Computed values

1. Fr₂AlTe₃O₁₂ in R3̄m: DFT (r2SCAN) calculated band gap 0.00 eV
2. BaCu₂Te₂ (barium copper telluride) in Pnma: HSEsol calculated band gap 1.17 eV